According to r2SCAN, boron replacing germanium or silicon at the interface of NiSi0.5Ge0.5(010) on Si0.5Ge0.5(001) (areal density 1.62 × 10¹⁴ cm⁻²) (remark: an idealized interface; this method failed its lab check) has a relative energy (Ge site in bulk-like Si0.5Ge0.5 vs. main interface site) of 0.94 eV, a relative energy (Si site in bulk-like Si0.5Ge0.5 vs. main interface site) of 0.92 eV, an E(Ge site, 7th Si0.5Ge0.5 atomic layer) − E(main interface site) of 0.90 eV, a relative energy ΔE at the substitutional Si site in the third atomic layer of Si0.5Ge0.5 (main interface site taken as zero) of 0.66 eV, a relative energy when substituting for Si in the first Si0.5Ge0.5 atomic layer (main interface site = 0) of 0.92 eV and a relative energy when substituting for Si in the first NiSi0.5Ge0.5 atomic layer (main interface site = 0) of 0.00 eV. According to HSE06, interfacial Cu_i in Si0.5Ge0.5/Ge(001) (areal density 1.55 × 10¹⁴ cm⁻²) (remark: another sort of site lies lower; the alloy is an ordered stand-in) has an energy difference, interstitial in the Ge interior minus principal interface site of 0.27 eV, a relative energy (Ge site in the 2nd Ge atomic layer vs. main interface site) of 0.33 eV, an energy of an interstitial at the interface relative to the main interface site of 0.00 eV and an energy of an interstitial in bulk Si0.5Ge0.5 relative to the main interface site of -0.02 eV. According to r2SCAN, H as an interstitial at the interface of CoSi2(001) on Si(001), with half a plane of Co (1.69×10¹⁴ per cm²) (remark: the contact is strongly strained; an idealized interface; this method failed its lab check) has an energy difference, interstitial in the Si interior minus principal interface site of 1.90 eV, an energy of an interstitial at the interface relative to the main interface site of 0.00 eV and an energy of an interstitial in bulk CoSi2 relative to the main interface site of 1.01 eV. According to r2SCAN, Si-site Sn at the interface of TiSi2(311) (C54 structure) with silicon (111) (areal density 1.3 × 10¹⁴ cm⁻²) (remark: the contact is strongly strained; an idealized interface; this method failed its lab check) has an energy with respect to the main interfacial site when replacing Si in the silicon interior of 0.50 eV, a relative energy ΔE (Si site, Si atomic layer 6, main interface site = 0) of 0.47 eV, an energy change on moving the impurity from the main interface site to a substitutional site in the third atomic layer of Si of 0.30 eV, a relative energy (Si site in the 2nd Si atomic layer vs. main interface site) of 0.04 eV, a site energy w.r.t. the main interface site (substitutional, 1st Si atomic layer) of 0.00 eV and an impurity energy on the silicon sublattice deep inside the C54-TiSi2 layer, measured from the main interface site of 0.83 eV. At the r2SCAN level, Sb in place of Si at the interface of WSi2(110) on Si(001) (1.12×10¹⁴ per cm²) (remark: a nearly equal site gives another shift; an idealized interface; this method failed its lab check) shows an energy with respect to the main interfacial site when replacing Si in the silicon interior of 0.89 eV, an energy at the substitutional site in the seventh Si atomic layer relative to the main interface site of 0.70 eV, an energy change on moving the impurity from the main interface site to a substitutional site in the third atomic layer of Si of 0.30 eV, a relative energy (Si site in the 2nd Si atomic layer vs. main interface site) of 0.09 eV, a site energy w.r.t. the main interface site (substitutional, 1st Si atomic layer) of 0.00 eV and a relative energy (Si site in bulk-like WSi2 vs. main interface site) of 2.45 eV. At the HSE06 level, H as an interstitial at the interface of MoSi2(001) on Si(110) (1.59×10¹⁴ per cm²) (remark: the contact is strongly strained; an idealized interface; the same calculation in r2SCAN failed its lab check) shows an energy difference, interstitial in the Si interior minus principal interface site of 1.81 eV, an energy of an interstitial at the interface relative to the main interface site of 0.00 eV and an energy of an interstitial in bulk MoSi2 relative to the main interface site of 0.98 eV. According to r2SCAN, Sn_Ge or Sn_Si at the Si0.75Ge0.25/Si(001) interface (areal density 1.69 × 10¹⁴ cm⁻²) (remark: the alloy is an ordered stand-in) has an energy with respect to the main interfacial site when replacing Si in the silicon interior of 0.02 eV, a relative energy ΔE (Si site, Si atomic layer 6, main interface site = 0) of 0.02 eV, an energy change on moving the impurity from the main interface site to a substitutional site in the third atomic layer of Si of 0.00 eV, a relative energy (Si site in the 2nd Si atomic layer vs. main interface site) of 0.00 eV, a site energy w.r.t. the main interface site (substitutional, 1st Si atomic layer) of 0.03 eV and a relative energy when substituting for Si in the first Si0.75Ge0.25 atomic layer (main interface site = 0) of 0.00 eV. According to r2SCAN, an interfacial Fe impurity occupying the Al, Ga or In site in the In0.5Al0.5As-on-In0.5Ga0.5As(001) heterostructure (areal density 1.44 × 10¹⁴ cm⁻²) has a relative energy (In site in bulk-like In0.5Ga0.5As vs. main interface site) of 0.05 eV, a relative energy (Ga site in bulk-like In0.5Ga0.5As vs. main interface site) of -0.01 eV, an E(Ga site, 8th atomic layer of In0.5Ga0.5As) − E(main interface site) of -0.01 eV, an E(In site, 4th atomic layer of In0.5Ga0.5As) − E(main interface site) of 0.05 eV, an E(Ga site, 4th atomic layer of In0.5Ga0.5As) − E(main interface site) of 0.00 eV and an energy difference ΔE (Ga site in the 2nd In0.5Ga0.5As atomic plane minus main interfacial site) of 0.01 eV. At the r2SCAN level, interfacial Cu_i in Si0.5Ge0.5/Si(111) (areal density 1.95 × 10¹⁴ cm⁻²) (remark: another sort of site lies lower; the alloy is an ordered stand-in) shows an energy difference, interstitial in the Si interior minus principal interface site of 0.00 eV, an energy of an interstitial at the interface relative to the main interface site of 0.00 eV, an energy of an interstitial in bulk Si0.5Ge0.5 relative to the main interface site of 0.25 eV, a relative energy (Ge site in bulk-like Si0.5Ge0.5 vs. main interface site) of 0.02 eV and a relative energy (Si site in bulk-like Si0.5Ge0.5 vs. main interface site) of -0.03 eV. At the HSE06 level, As in place of Si at the interface of PtSi(001) on Si(001) (0.84×10¹⁴ per cm²) (remark: a nearly equal site gives another shift; an idealized interface; the same calculation in r2SCAN failed its lab check) shows an energy with respect to the main interfacial site when replacing Si in the silicon interior of 0.93 eV, an energy change on moving the impurity from the main interface site to a substitutional site in the third atomic layer of Si of 0.23 eV, a relative energy (Si site in the 2nd Si atomic layer vs. main interface site) of 0.00 eV, a site energy w.r.t. the main interface site (substitutional, 1st Si atomic layer) of 0.00 eV and a relative energy (Si site in bulk-like PtSi vs. main interface site) of 1.89 eV.